Calculated properties

Within GGA-PBEsol, orthorhombic SrPtIn2 [Cmcm] is found to have a unit cell volume of 381.8 Å³ and a number of formula units Z of 4.
Within PET-MAD-S 1.6 (machine-learned potential), monoclinic CuNbO3 [C2/m] is found to have a unit cell volume (Z = 8) of 544.8 Å³.
Within revTPSS, phase II CsNO3 is found to have a unit cell volume of 837.4 Å³ and a number of atoms in the cell of 45.
monoclinic Na3Ca2PaTe6 [C2/m] was studied in r2SCAN+rVV10, where its unit cell volume equals 762.0 Å³ and its number of formula units Z equals 2.
orthorhombic TaNbP2 [Imm2] was studied in r²SCAN, where its unit cell volume equals 127.0 Å³ and its number of formula units Z equals 2.
orthorhombic HfZrS2 [Pmma] was studied in vdW-DF3-opt2, where its unit cell volume equals 136.7 Å³ and its number of formula units Z equals 2.
cubic WCu [Pm-3m] was studied in GGA-PBE, where its unit cell volume (2 atoms) equals 27.82 Å³.
Within SevenNet-0 (machine-learned potential), tetragonal TaMo2 [P4/mmm] is found to have a unit cell volume of 100.2 Å³ and a number of atoms in the cell of 6.
monoclinic V5Al [C2/m] was studied in r²SCAN, where its unit cell volume equals 163.3 Å³, its number of formula units Z equals 2 and its volume per atom equals 13.61 Å³.
Within rVV10, monoclinic SrGe2Br3Cl3 [Cm] is found to have a unit cell volume (18 atoms) of 532.8 Å³.
monoclinic ZrVSe2Te2 [P2/m] was studied in rVV10, where its unit cell volume equals 157.9 Å³ and its number of formula units Z equals 1.
orthorhombic Ti2N2S [Cmc21] was studied in DFT-LDA, where its unit cell volume equals 336.3 Å³, its number of formula units Z equals 4 and its volume per atom equals 16.82 Å³.
NaTbO2 [C2/m] was studied in r²SCAN, where its unit cell volume (Z = 6) equals 330.2 Å³.
Within DFT-LDA, rhombohedral Bi2Se3 [R-3c] is found to have a unit cell volume (hexagonal axes) of 920.7 Å³ and a number of formula units Z of 6.
Within r²SCAN, orthorhombic CrPtB [Cmcm] is found to have a unit cell volume (Z = 4) of 135.6 Å³.
Within r²SCAN, SrPt2B [P6222] is found to have a unit cell volume (12 atoms) of 209.2 Å³.
Within PET-OMat-S+D3(BJ) (machine-learned potential), rhombohedral Sc4In3N7 [R3m] is found to have a unit cell volume (hexagonal axes, Z = 3) of 497.9 Å³ and a volume per atom of 11.85 Å³.
Within SevenNet-l3i5+D3(BJ) (machine-learned potential), monoclinic In6Te3Se2S [Cm] is found to have a unit cell volume of 699.6 Å³ and a number of atoms in the cell of 24.
monoclinic PtNiSi2 [P21/m] was studied in r²SCAN, where its unit cell volume equals 108.2 Å³, its number of atoms in the cell equals 8 and its volume per atom equals 13.53 Å³.
Within r²SCAN, tetragonal VTcO4 [I41md] is found to have a unit cell volume of 250.1 Å³, a number of atoms in the cell of 24 and a volume per atom of 10.42 Å³.
Within GGA-PBE, bcc Fe is found to have a unit cell volume of 23.06 Å³ and a number of atoms in the cell of 2.
monoclinic AgSCN was studied in r²SCAN, where its unit cell volume equals 572.2 Å³ and its number of atoms in the cell equals 32.
monoclinic Ga3AlAs3Sb [Cm] was studied in r²SCAN, where its unit cell volume equals 388.7 Å³ and its number of atoms in the cell equals 16.
Within r2SCAN+rVV10, Sc5Te8 [C2/m] is found to have a unit cell volume of 783.1 Å³, a number of atoms in the cell of 26 and a volume per atom of 30.12 Å³.
Within r²SCAN, triclinic InSbS2 [P1] is found to have a unit cell volume of 214.9 Å³, a number of formula units Z of 2 and a volume per atom of 26.86 Å³.
Within TM, cubic RuRhGa2 [Fm-3m] is found to have a unit cell volume of 214.9 Å³ and a number of atoms in the cell of 16.
Within r2SCAN+D3(BJ), Al3Se4 [R-3m] is found to have a unit cell volume (hexagonal axes) of 439.3 Å³ and a number of formula units Z of 3.
Within r²SCAN, monoclinic Sr2LaGaS5 [P21/c] is found to have a unit cell volume of 885.6 Å³ and a number of formula units Z of 4.
monoclinic PbCd2SeTe2 [Cm] was studied in GGA-PBEsol, where its unit cell volume equals 423.4 Å³ and its number of formula units Z equals 2.
rhombohedral CeThN2 [R-3m] was studied in r²SCAN, where its unit cell volume (hexagonal axes) equals 407.0 Å³ and its number of atoms in the cell equals 24.
Within r2SCAN+U, monoclinic Li5Fe7O12 [C2] is found to have a unit cell volume of 435.8 Å³, a number of formula units Z of 2 and a volume per atom of 9.080 Å³.
Within r²SCAN, monoclinic Mg2Si2P3As [C2] is found to have a unit cell volume (16 atoms) of 343.3 Å³.